First-principles data

* Lu6Co2Ga [Immm]: r²SCAN energy above the convex hull 14 meV/atom, cohesive energy of the solid 4.51 eV atom⁻¹, DOS(E_F) 0.73 per eV per atom, bare linear specific-heat coefficient γ_b 15.48 mJ/(mol K²), density 10.35 g/cm3
* Co2ZnGe (cobalt zinc germanide) [Fm-3m]: r2SCAN, harmonic ratio of the frequencies just above and just below the lowest phonon gap in r2SCAN (1 for a gapless spectrum) 1, zero-point energy (r2SCAN) 35.5 meV/atom, r2SCAN vibrational entropy at 298 K 116.8 J/(mol K)
* Ag4SbSe [P4/mmm]: r²SCAN energy above the convex hull 87 meV/atom, cohesive energy of the solid 2.75 eV atom⁻¹, DOS(E_F) 0.17 per eV per atom, bare linear specific-heat coefficient γ_b 2.34 mJ/(mol K²), density 7.84 g/cm3, E_form (SOC) 0.009 eV atom⁻¹
* Ta6CoAs2 (tantalum cobalt arsenide) [P-62m]: r²SCAN energy above the convex hull 98 meV/atom, cohesive energy of the solid 6.79 eV atom⁻¹, DOS(E_F) 0.79 per eV per atom, bare linear specific-heat coefficient γ_b 16.83 mJ/(mol K²), density 14.63 g/cm3, E_form (SOC) -0.329 eV atom⁻¹
* TiTaMnCo intermetallic [F-43m]: r²SCAN energy above the convex hull 54 meV/atom, cohesive energy of the solid 5.36 eV atom⁻¹, DOS(E_F) 0.50 per eV per atom, bare linear specific-heat coefficient γ_b 4.76 mJ/(mol K²), density 10.4 g/cm3, E_form (SOC) -0.221 eV atom⁻¹
* Sc3Zr2In4 intermetallic [C2/m]: r²SCAN energy above the convex hull 74 meV/atom, cohesive energy of the solid 4.09 eV atom⁻¹, DOS(E_F) 0.55 per eV per atom, bare linear specific-heat coefficient γ_b 11.70 mJ/(mol K²), density 6.35 g/cm3
* CsCu3MnSe4 (cesium copper manganese selenide) [P21/m]: r²SCAN energy above the convex hull 28 meV/atom, cohesive energy of the solid 3.47 eV atom⁻¹, DOS(E_F) 0.32 per eV per atom, bare linear specific-heat coefficient γ_b 6.75 mJ/(mol K²), density 5.23 g/cm3
* MnPd3 intermetallic [I4/mmm]: r²SCAN energy above the convex hull 15 meV/atom, cohesive energy of the solid 4.23 eV atom⁻¹, DOS(E_F) 0.65 per eV per atom, bare linear specific-heat coefficient γ_b 6.08 mJ/(mol K²), density 10.41 g/cm3